DFT results

AsCoRh2 [No. 139]
functional: PBEsol+DMFT
γ: 59.24 mJ/(mol K²)

VMnNiGa [F-43m]
functional: PBEsol+DMFT
γ: 14.396 mJ/(mol K²)